Calculated properties

## BaHgSb₂ (space group P4/nmm, No. 129)
optB88-vdW results
unit cell volume (Z = 2): 267.6 Å³